DFT results

Cd2ZnHg5S2Te6 in #8 was studied in SevenNet-0 (machine-learned potential), where its volume of the conventional unit cell (32 atoms) equals 1060 Å³.
Within DFT (r2SCAN), TiAl in #62 is found to have a volume of the conventional unit cell (Z = 4) of 128.4 Å³.
SrAuBi in P-6m2 was studied in DFT (r2SCAN), where its volume of the conventional unit cell (Z = 1) equals 92.01 Å³.
Within PET-OMAD-S+D3(BJ) (machine-learned potential), MgCd3Te4 in #156 is found to have a volume of the conventional unit cell of 262.0 Å³, a number of atoms in the cell of 8 and a volume per atom of 32.75 Å³.
Mo in Fm-3m was studied in DFT (r2SCAN), where its volume of the conventional unit cell (4 atoms) equals 63.67 Å³.
Within DFT (r2SCAN), Li2RhNpO6 in #14 is found to have a volume of the conventional unit cell (Z = 2) of 215.4 Å³ and a volume per atom of 10.77 Å³.
Within r²SCAN+rVV10, MgS in #216 is found to have a volume of the conventional unit cell of 180.1 Å³ and a number of formula units Z of 4.
Ga2AlAs3 in #164 was studied in rSCAN, where its volume of the conventional unit cell equals 112.4 Å³, its number of formula units Z equals 1 and its volume per atom equals 18.73 Å³.
NaLi3Ge2 in #62 was studied in DFT (r2SCAN), where its volume of the conventional unit cell equals 434.9 Å³, its number of formula units Z equals 4 and its volume per atom equals 18.12 Å³.
MgLaCuGa2 in #119 was studied in AM05, where its volume of the conventional unit cell (10 atoms) equals 199.4 Å³ and its volume per atom equals 19.94 Å³.
Within DFT (PBEsol), LiSbO3 in #148 is found to have a volume of the conventional unit cell (hexagonal axes, Z = 6) of 341.6 Å³ and a volume per atom of 11.39 Å³.
Within DFT (r2SCAN), zincblende HgTe is found to have a volume of the conventional unit cell of 284.7 Å³, a number of atoms in the cell of 8 and a volume per atom of 35.58 Å³.
ZrPd2 in I4/mmm was studied in DFT (PBEsol), where its volume of the conventional unit cell (6 atoms) equals 100.5 Å³ and its volume per atom equals 16.75 Å³.
Within BLYP, AuSbF6 in #148 is found to have a volume of the conventional unit cell (hexagonal axes) of 449.4 Å³ and a number of atoms in the cell of 24.
Within DFT (r2SCAN), Nb2CIn MAX phase in #194 is found to have a volume of the conventional unit cell of 126.7 Å³ and a number of atoms in the cell of 8.
La3Pd4Al4 in #71 was studied in DFT (r2SCAN), where its volume of the conventional unit cell equals 455.0 Å³ and its number of formula units Z equals 2.